{"formula": "RbMoSeO6", "sg": "P312, trigonal", "xc": "OFR2", "unit-cell volume [Å³]": 141.3, "number of atoms in the cell": 9}
{"formula": "ZnHg2SSe2", "sg": "Cmc21, orthorhombic", "xc": "Stillinger-Weber (force field)", "unit-cell volume (24 atoms) [Å³]": 604.7}
{"formula": "Ga2Al3P5", "sg": "I-4m2, tetragonal", "xc": "PBE+D4", "unit-cell volume (20 atoms) [Å³]": 403.6}
{"formula": "TaC", "sg": "P63/mmc", "xc": "r²SCAN", "unit-cell volume [Å³]": 46.84, "number of atoms in the cell": 4}